Calculated properties

compound & symmetry & theory & Sommerfeld constant γ [mJ/(mol K²)] \\
\hline
CdSc$_{8}$S$_{4}$ & I4/m & PBEsol with the coupling to phonons & 42.68 \\
Zr3Al2 & P42/mnm & PBEsol with the coupling to phonons & 27.78 \\